DFT results

* TiFeBi₂O₆ in P1: r²SCAN+U and HSE06 static permittivity 41.1
* Ta₂C deposited on ZnO(10-10): r²SCAN with HSE06 band edges (remark: this method failed its lab check) electron barrier -0.07 eV, hole barrier 2.57 eV